DFT results

When Ag2 Cd1 Ge1 Te4 [I-42m] is calculated with DFT (r2SCAN), the r2SCAN gap without SOC is 0.12 eV.

When Sb8 Te9 [R-3m] is calculated with r2SCAN+D4, the elongation of the Wulff shape is 1, the equilibrium morphology flatness is 2.58, the fractional area of the dominant set of symmetry-equivalent faces on the Wulff polyhedron is 55 %, the average surface energy of the equilibrium crystal shape is 0.25 J/m², the ΔE_f (5 nm particle) is -0.034 eV per atom and the sphericity of the Wulff shape is 0.78.